DFT results

Calculations on the (1 0 0) face of Hf₂PtCu (P2₁/m) with r²SCAN yield an adsorption energy of O by r2SCAN of -2.91 eV, an adsorption energy of C by r2SCAN of 1.77 eV and an adsorption energy of C less that of O by r2SCAN of 4.683 eV.